RbKSeO3 in No. 164 was studied in r2SCAN+SOC, where its spin-orbit-induced spin splitting in the valence band equals 0.00 meV, its linear-in-k valence-band spin-splitting parameter equals 0.00 eV Å, its spin splitting of the conduction band equals 0.00 meV and its coefficient α of the linear-in-k spin splitting in the conduction band equals 0.00 eV Å.

Within r2SCAN+SOC, AlTa3(PO4)6 in No. 146 is found to have a spin-orbit-induced spin splitting in the valence band of 0.00 meV, a spin splitting of the conduction band of 13 meV and a coefficient α of the linear-in-k spin splitting in the conduction band of 0.11 eV Å.

C22H30FeO4 in No. 2 was studied in r2SCAN+SOC, where its spin-orbit-induced spin splitting in the valence band equals 0.00 meV, its linear-in-k valence-band spin-splitting parameter equals 0.00 eV Å, its spin splitting of the conduction band equals 0.00 meV and its coefficient α of the linear-in-k spin splitting in the conduction band equals 0.00 eV Å.

Within r2SCAN+SOC, SrLuAgS3 in No. 12 is found to have a spin-orbit-induced spin splitting in the valence band of 0.00 meV, a linear-in-k valence-band spin-splitting parameter of 0.00 eV Å, a spin splitting of the conduction band of 0.00 meV and a coefficient α of the linear-in-k spin splitting in the conduction band of 0.00 eV Å.

GeO2 (germanium(IV) oxide) in No. 141 was studied in r2SCAN+SOC, where its spin-orbit-induced spin splitting in the valence band equals 0.00 meV, its linear-in-k valence-band spin-splitting parameter equals 0.00 eV Å, its spin splitting of the conduction band equals 0.00 meV and its coefficient α of the linear-in-k spin splitting in the conduction band equals 0.00 eV Å.

Within r2SCAN+SOC, Na5AuSe12 in No. 4 is found to have a spin-orbit-induced spin splitting in the valence band of 19 meV and a spin splitting of the conduction band of 4 meV.

Within r2SCAN+SOC, Na3Ga3GeO8 in R-3m is found to have a spin-orbit-induced spin splitting in the valence band of 0.00 meV, a linear-in-k valence-band spin-splitting parameter of 0.00 eV Å, a spin splitting of the conduction band of 0.00 meV and a coefficient α of the linear-in-k spin splitting in the conduction band of 0.00 eV Å.

Within r2SCAN+SOC, Na8P2S in No. 12 is found to have a spin-orbit-induced spin splitting in the valence band of 0.00 meV, a linear-in-k valence-band spin-splitting parameter of 0.00 eV Å, a spin splitting of the conduction band of 0.00 meV and a coefficient α of the linear-in-k spin splitting in the conduction band of 0.00 eV Å.

Ca3PdSb2 in No. 62 was studied in r2SCAN+SOC, where its spin-orbit-induced spin splitting in the valence band equals 0.00 meV, its linear-in-k valence-band spin-splitting parameter equals 0.00 eV Å, its spin splitting of the conduction band equals 0.00 meV and its coefficient α of the linear-in-k spin splitting in the conduction band equals 0.00 eV Å.

Within r2SCAN+SOC, NaAcTiO4 in No. 129 is found to have a spin-orbit-induced spin splitting in the valence band of 0.00 meV, a linear-in-k valence-band spin-splitting parameter of 0.00 eV Å, a spin splitting of the conduction band of 0.00 meV and a coefficient α of the linear-in-k spin splitting in the conduction band of 0.00 eV Å.

C10H14O3 in No. 4 was studied in r2SCAN+SOC, where its spin-orbit-induced spin splitting in the valence band equals 0.00 meV and its spin splitting of the conduction band equals 0.00 meV.

LaBO3 in Cmcm was studied in r2SCAN+SOC, where its spin-orbit-induced spin splitting in the valence band equals 0.00 meV, its linear-in-k valence-band spin-splitting parameter equals 0.00 eV Å, its spin splitting of the conduction band equals 0.00 meV and its coefficient α of the linear-in-k spin splitting in the conduction band equals 0.00 eV Å.

Ba2InO3F in P4/nmm was studied in r2SCAN+SOC, where its spin-orbit-induced spin splitting in the valence band equals 0.00 meV, its linear-in-k valence-band spin-splitting parameter equals 0.00 eV Å, its spin splitting of the conduction band equals 0.00 meV and its coefficient α of the linear-in-k spin splitting in the conduction band equals 0.00 eV Å.

BaHgZnF6 in No. 149 was studied in r2SCAN+SOC, where its spin-orbit-induced spin splitting in the valence band equals 14 meV and its spin splitting of the conduction band equals 0.00 meV.

K6MgBr8 in No. 225 was studied in r2SCAN+SOC, where its spin-orbit-induced spin splitting in the valence band equals 0.00 meV, its linear-in-k valence-band spin-splitting parameter equals 0.00 eV Å, its spin splitting of the conduction band equals 0.00 meV and its coefficient α of the linear-in-k spin splitting in the conduction band equals 0.00 eV Å.

KTlSiSeS2 in No. 12 was studied in r2SCAN+SOC, where its spin-orbit-induced spin splitting in the valence band equals 0.00 meV, its linear-in-k valence-band spin-splitting parameter equals 0.00 eV Å, its spin splitting of the conduction band equals 0.00 meV and its coefficient α of the linear-in-k spin splitting in the conduction band equals 0.00 eV Å.